r²SCAN run on AlBe₃LiS₅ (space group P1) finished: unit cell volume = 162.7 Å³, number of formula units Z = 1
r²SCAN run on Co₃Ta (space group Fmmm) finished: unit cell volume (Z = 4) = 193.7 Å³, volume per atom = 12.11 Å³
PET-MAD-S 1.6 (machine-learned potential) run on AlInN₄ScY (space group Cm) finished: unit cell volume = 192.4 Å³, number of atoms in the cell = 16, volume per atom = 12.03 Å³
r²SCAN run on I₄K₂Sr (space group C2/m) finished: unit cell volume (14 atoms) = 660.7 Å³
PBEsol run on LiRhSe₂ (space group P3̄m1) finished: unit cell volume = 69.95 Å³, number of formula units Z = 1, volume per atom = 17.49 Å³
AM05 run on BPt₆Zr₂ (space group Fm3̄m) finished: unit cell volume (36 atoms) = 551.2 Å³
HSE06 run on Ge₂HgNiY (space group I4̄m2) finished: unit cell volume (10 atoms) = 185.3 Å³
r²SCAN run on AgO₂ (space group P4₂/mnm) finished: unit cell volume (6 atoms) = 69.42 Å³